First-principles data

Calculations on Sc<sub>3</sub>W<sub>2</sub>Si<sub>4</sub> [P4<sub>1</sub>2<sub>1</sub>2, No. 92] with a learned potential, on a structure that the potential relaxed and DFT didn't yield a volume of the MLFF-optimized structure without DFT optimization of 16.07 Å³ per atom, a MLIP formation energy (MLIP-relaxed structure, no DFT relaxation) of -0.640 eV per atom and a MLP-predicted formation energy with respect to competing phases for a structure relaxed by the MLP only, without DFT of 11 meV per atom.

Calculations on Ta5BeGe2 [I4/mcm] with a learned potential, on a structure that the potential relaxed and DFT didn't yield a volume of the MLFF-optimized structure without DFT optimization of 15.99 Å³ per atom, a MLIP formation energy (MLIP-relaxed structure, no DFT relaxation) of -0.319 eV per atom and a MLP-predicted formation energy with respect to competing phases for a structure relaxed by the MLP only, without DFT of 97 meV per atom.